First-principles data

## a-Se-Te-Si-Ge (25 at.% Te, 15 at.% Si and 6 at.% Ge, balance Se)
r2SCAN with HSE06's shift results
remark: a learned potential made the glass
n(1550 nm): 2.700

## orthorhombic La₃AlTe₆ (space group Cmc2₁)
r2SCAN+rVV10 results
bulk modulus: 40 GPa

## V6BC3 (space group P21/m)
r2SCAN meta-GGA results
V 3d electron count per atom (filled states): 3.9
vanadium 3d band centre (filled states only, Fermi level at zero): -2.58 eV
B 2p electron count per atom (filled states): 2.7
boron 2p band centre (filled states only, Fermi level at zero): -3.22 eV
C 2p electron count per atom (filled states): 3.3
carbon 2p band centre (filled states only, Fermi level at zero): -4.43 eV

## hexagonal LiCo₃B₂ (space group P6/mmm), (11-20) slab
r2SCAN meta-GGA results
electron work function: 4.29 eV

## trigonal Co₆PtGe₄ (space group P3m1)
HSE12 results
remark: doubtful
mean atomic volume: 13.9 Å³ per atom

## monoclinic Fe₂Pd₈Sb (space group C2/m)
r2SCAN meta-GGA results
theoretical bandgap energy: 0.00 eV

## orthorhombic MgIrAs (space group Pnma)
r2SCAN meta-GGA results
density of electronic states at εF: 0.32 per eV per atom

## avogadrite (KBF₄)
r2SCAN meta-GGA results
electron Fröhlich parameter αe: 6.42
average longitudinal optical (LO) phonon energy: 32 meV

## monoclinic LaMn₄Am₃O₁₂ (space group Pm)
r2SCAN+U results
net magnetization: 0.10 μB/atom

## tetragonal ScZrAuIn (space group P4mm)
r2SCAN meta-GGA results
worst-axis ρ0λ: 14.1 ×10⁻¹⁶ Ω m²

## costibite CoSbS, electron transport
HSE06 + spin-orbit coupling results
Seebeck coefficient at 600 K and a carrier concentration of 1e+18 cm⁻³: -506 μV/K
Seebeck coefficient at 600 K and a carrier concentration of 1e+19 cm⁻³: -451 μV/K
Seebeck coefficient at 600 K and a carrier concentration of 1e+20 cm⁻³: -269 μV/K
Seebeck coefficient at 600 K and a carrier concentration of 1e+21 cm⁻³: -142 μV/K

## CaTi2SnO6 (space group Amm2)
AFQMC on the volume (with the RPA's size correction) results
AFQMC bulk modulus: 70.4 GPa
equilibrium volume V0 from auxiliary-field QMC: 12.74 Å³ per atom
AFQMC volume correction: -0.7 %

## InAlP2 (space group Pmmn)
MACE-MPA-0 (machine-learned potential) results
lowest zone-centre optic mode frequency (negative when imaginary): 23.01 cm-1

## I41md NbAs(101) on P63/mmc MoTe2(0001)
r2SCAN+rVV10 with HSE06 band edges results
remark: this method failed a lab check: a barrier's change between two metals on one substrate
electron barrier height: 0.30 eV
hole barrier height: 0.91 eV

## tetragonal CuHg₂GaS₄ (space group I-4)
r2SCAN meta-GGA results
mean Bader effective charge QB of Cu: 0.55 e
mean Bader effective charge QB of Hg: 0.58 e
mean Bader effective charge QB of Ga: 1.30 e
mean Bader effective charge QB of S: -0.76 e

## rhombohedral Ba₇Ti(BO₃)₆ (space group R-3)
r2SCAN meta-GGA results
E_above_hull: 0.0 meV per atom
E_coh: 6.40 eV per atom
crystallographic density Dx: 4.80 g/cm³

## Ni2H (space group P-3m1)
r2SCAN meta-GGA results
ωp: 4.64 eV
Fermi-surface rms average of vF: 2.28 ×10⁵ m/s
ρ0 × λ: 6.20 ×10⁻¹⁶ Ω m²
plasma frequency along the direction where it is lowest: 4.13 eV
ωp,max: 4.88 eV
ρλ product along the best axis: 5.18 ×10⁻¹⁶ Ω m²

## tetragonal Sr₂Ag₂TeSeF₂ (space group P4mm)
r2SCAN meta-GGA results
Kurtz–Perry effective second-harmonic generation coefficient dKP: 3.11 pm/V
maximum SHG coefficient d for parallel pump and harmonic polarizations: 3.72 pm/V
Miller's delta: 0.036 pm/V

## orthorhombic ZnNi₂O₃(O₂) (space group Pmmn)
r2SCAN+U+rVV10 results
remark: has imaginary modes
softest phonon mode frequency (negative if unstable): -334 cm-1

## hexagonal MgMn₆Si₆ (space group P6/mmm)
r2SCAN meta-GGA results
Mn 3d electron count per atom (filled states): 6.0
manganese 3d band centre (filled states only, Fermi level at zero): -2.05 eV
Si 3p electron count per atom (filled states): 3.0
silicon 3p band centre (filled states only, Fermi level at zero): -3.68 eV

## monoclinic Tl₃Nd₂HoS₆ (space group C2/m)
r2SCAN+rVV10 shifted to the HSE06 gap results
long-wavelength refractive index: 2.59
clamped-ion dielectric permittivity ε(∞): 6.70
refractive index n (λ = 589 nm): 2.78
zero-frequency electronic birefringence Δn(0): 0.046
589 nm birefringence: 0.058
direct optical absorption onset E_onset at 1 μm⁻¹: 3.01 eV

## Ba3SiS5 (space group Pnma), electrons
r2SCAN + spin-orbit coupling results
Seebeck coefficient at 300 K and a carrier concentration of 1e+18 cm⁻³: -522 μV/K
Seebeck coefficient at 300 K and a carrier concentration of 1e+19 cm⁻³: -331 μV/K
Seebeck coefficient at 300 K and a carrier concentration of 1e+20 cm⁻³: -178 μV/K
Seebeck coefficient at 300 K and a carrier concentration of 1e+21 cm⁻³: -68 μV/K

## rhombohedral InGa₄As₂Sb₃ (space group R3m), uniaxial strain ∥ [0001]: -1.5%
r2SCAN meta-GGA results
remark: without LO-TO splitting
highest-frequency Γ mode without LO–TO splitting: 259 cm-1

## monoclinic CaNi₃(P₂O₇)₂ (space group P2₁/c), at a temperature of 600 K
r2SCAN+U results
frequency at 50% cumulative lattice thermal conductivity for 100 nm grains: 74 cm-1
frequency at 90% cumulative lattice thermal conductivity for 100 nm grains: 222 cm-1

## orthorhombic WRu₂Ir (space group Amm2)
r2SCAN meta-GGA results
L* value: 83
CIELAB a* (+ red, − green): 0.00
CIELAB yellow-blue coordinate b*: -1
metric chroma C*ab: 1

## hexagonal ScTi₅Ga₃ (space group P6₃/mcm)
r2SCAN meta-GGA results
magnitude of CQ(Ga): 12.6 MHz
highest ν_NQR(Ga): 6.96 MHz

## orthorhombic NaCa₂RhO₄ (space group Cmmm)
r2SCAN meta-GGA results
electric field gradient Vzz at Na: 0.65 ×10²¹ V/m²
asymmetry parameter of the electric field gradient at Na: 0.68
magnitude of CQ(Na): 1.62 MHz
highest ν_NQR(Na): 0.872 MHz
electric field gradient Vzz at Ca: -2.81 ×10²¹ V/m²
asymmetry parameter of the electric field gradient at Ca: 0.87

## rhombohedral RbLuSe₂(10-14) deposited on monoclinic La₂SiO₅(100)
r2SCAN+rVV10 results
work of interfacial separation: 0.76 J m-2
shortest interatomic distance across the interface: 2.09 Å
interface dipole Δ: 0.86 eV

## hexagonal AgCuFe₂O₄ (space group P-6m2), at a temperature of 300 K
r2SCAN+U results
median MFP of heat-carrying phonons: 64 nm
median speed of heat-carrying phonons: 3.5 km/s
median τph (heat carriers): 19 ps

## rhombohedral Dy₆BiO₁₂ (space group R-3), (0001) slab
r2SCAN meta-GGA results
specific surface energy: 0.94 J m-2

## amorphous hafnium lanthanum oxide (Hf₀.₅₉La₀.₄₁O₁.₇₉₅)
r2SCAN+rVV10 results
remark: a learned potential made the glass
high-frequency dielectric constant: 4.31
ε(0): 22.3

## Cu2CoSbO5 (space group Cmmm)
r2SCAN+U+rVV10 results
theoretical bandgap energy: 0.00 eV